ZrAgAl (No. 74) / DFT-r2SCAN / nearest-neighbour bond length d(Ag–Al): 2.68 Å / nearest-neighbour bond length d(Zr–Al): 3.08 Å
K8Br5Cl3 (R-3m) / r2SCAN+rVV10 / nearest-neighbour bond length d(K–Cl): 3.16 Å / nearest-neighbour bond length d(K–Br): 3.21 Å
Zr4BiSb (No. 107) / DFT-r2SCAN / nearest-neighbour bond length d(Zr–Sb): 2.93 Å / first-neighbor distance r(Zr–Zr): 2.95 Å / nearest-neighbour bond length d(Zr–Bi): 3.00 Å
Pt3Cu3Ga2 (Pmmm) / DFT-r2SCAN / first-neighbor distance r(Cu–Cu): 2.61 Å / nearest-neighbour bond length d(Pt–Cu): 2.63 Å / nearest-neighbour bond length d(Pt–Ga): 2.64 Å
C7H13Br3OTe (No. 2) / r2SCAN+rVV10 / nearest-neighbour bond length d(Te–Br): 2.64 Å
SrZn2GaSn (No. 107) / DFT-r2SCAN / nearest-neighbour bond length d(Zn–Ga): 2.58 Å / nearest-neighbour bond length d(Ga–Sn): 2.72 Å / nearest-neighbour bond length d(Sr–Ga): 3.39 Å
MgAsS2Br (C2/m) / r2SCAN+rVV10 / nearest-neighbour bond length d(As–S): 2.26 Å / nearest-neighbour bond length d(Mg–S): 2.54 Å / nearest-neighbour bond length d(Mg–Br): 2.59 Å
RbKZn2As2 (P-3m1) / r2SCAN+rVV10 / nearest-neighbour bond length d(Zn–As): 2.43 Å / nearest-neighbour bond length d(K–Zn): 3.50 Å / nearest-neighbour bond length d(Rb–As): 3.64 Å
Sr2Pd3Sn5 (No. 72) / DFT-r2SCAN / nearest-neighbour bond length d(Pd–Sn): 2.64 Å / nearest-neighbour bond length d(Sr–Sn): 3.28 Å
Ta2Ga3 (No. 12) / DFT-r2SCAN / nearest-neighbour bond length d(Ta–Ga): 2.66 Å / first-neighbor distance r(Ga–Ga): 2.80 Å
KTl2AgF8 (No. 47) / DFT-r2SCAN / nearest-neighbour bond length d(Tl–F): 2.29 Å / nearest-neighbour bond length d(Ag–F): 2.54 Å / nearest-neighbour bond length d(K–F): 2.59 Å
C10H14B2Cl4N2O4Pt (No. 2) / r2SCAN+rVV10 / nearest-neighbour bond length d(Pt–Cl): 2.31 Å
Sc6RhTe2 (P-62m) / DFT-r2SCAN / nearest-neighbour bond length d(Sc–Rh): 2.67 Å / nearest-neighbour bond length d(Sc–Te): 3.01 Å
K3SiTe3 (No. 12) / r2SCAN+rVV10 / first-neighbor distance r(Si–Si): 2.39 Å / nearest-neighbour bond length d(Si–Te): 2.52 Å / nearest-neighbour bond length d(K–Te): 3.44 Å
Mo3Cr13 (Amm2) / DFT-r2SCAN / first-neighbor distance r(Cr–Cr): 2.57 Å / nearest-neighbour bond length d(Mo–Cr): 2.60 Å
Yb2IrIn8 (No. 123) / DFT-r2SCAN / nearest-neighbour bond length d(Ir–In): 2.75 Å / first-neighbor distance r(In–In): 3.00 Å / nearest-neighbour bond length d(Yb–In): 3.20 Å
Ag2SnTeO6 (No. 12) / DFT-r2SCAN / nearest-neighbour bond length d(Te–O): 1.94 Å / nearest-neighbour bond length d(Sn–O): 2.07 Å / nearest-neighbour bond length d(Ag–O): 2.28 Å
bcc Fe (Im-3m) / DFT-r2SCAN / first-neighbor distance r(Fe–Fe): 2.48 Å
TiV2Ga (No. 40) / DFT-r2SCAN / nearest-neighbour bond length d(Ti–V): 2.44 Å / first-neighbor distance r(V–V): 2.44 Å / nearest-neighbour bond length d(V–Ga): 2.72 Å
RbMgInP2 (No. 12) / r2SCAN+rVV10 / nearest-neighbour bond length d(Mg–P): 2.54 Å / nearest-neighbour bond length d(In–P): 2.55 Å / nearest-neighbour bond length d(Rb–P): 3.38 Å
K4Cu8Te11 (No. 12) / r2SCAN+rVV10 / nearest-neighbour bond length d(Cu–Te): 2.55 Å / nearest-neighbour bond length d(K–Te): 3.33 Å
AgPb2Cl5 (No. 15) / r2SCAN+rVV10 / nearest-neighbour bond length d(Ag–Cl): 2.68 Å / nearest-neighbour bond length d(Pb–Cl): 2.83 Å
Na2Mg2Fe2(SO4)3(SeO4)3 (No. 146) / r2SCAN+U / nearest-neighbour bond length d(S–O): 1.45 Å / nearest-neighbour bond length d(Se–O): 1.62 Å / nearest-neighbour bond length d(Fe–O): 1.95 Å / nearest-neighbour bond length d(Mg–O): 2.02 Å / nearest-neighbour bond length d(Na–O): 2.45 Å
CaIr2Ga2 (No. 139) / DFT-r2SCAN / first-neighbor distance r(Ir–Ir): 2.45 Å / nearest-neighbour bond length d(Ir–Ga): 2.52 Å / nearest-neighbour bond length d(Ca–Ir): 3.20 Å
Sr2Co(PO4)2 (No. 14) / r2SCAN+U / nearest-neighbour bond length d(P–O): 1.52 Å / nearest-neighbour bond length d(Co–O): 2.03 Å / nearest-neighbour bond length d(Sr–O): 2.44 Å
ethanol (C2H6O) (No. 7) / r2SCAN+rVV10 / nearest-neighbour bond length d(H–O): 0.99 Å / nearest-neighbour bond length d(C–H): 1.09 Å
Ba6Se3I2 (No. 12) / r2SCAN+rVV10 / nearest-neighbour bond length d(Ba–Se): 3.23 Å / nearest-neighbour bond length d(Ba–I): 3.51 Å
C16H13BrO2 (No. 4) / r2SCAN+rVV10 / nearest-neighbour bond length d(C–H): 1.08 Å / nearest-neighbour bond length d(C–O): 1.23 Å / first-neighbor distance r(C–C): 1.35 Å / nearest-neighbour bond length d(C–Br): 1.91 Å
K2AgSbBr6 (No. 14) / r2SCAN+rVV10 / nearest-neighbour bond length d(Ag–Br): 2.79 Å / nearest-neighbour bond length d(Sb–Br): 2.80 Å / nearest-neighbour bond length d(K–Br): 3.26 Å
K4Mn3Cl10 (No. 139) / r2SCAN+U+rVV10 / nearest-neighbour bond length d(Mn–Cl): 2.46 Å / nearest-neighbour bond length d(K–Cl): 3.06 Å
C11H7NO6 (No. 2) / r2SCAN+rVV10 / nearest-neighbour bond length d(C–H): 1.08 Å / nearest-neighbour bond length d(C–O): 1.21 Å / nearest-neighbour bond length d(O–N): 1.23 Å / first-neighbor distance r(C–C): 1.35 Å
Rh4Pt5 (I4/mmm) / DFT-r2SCAN / first-neighbor distance r(Pt–Pt): 2.72 Å / nearest-neighbour bond length d(Rh–Pt): 2.74 Å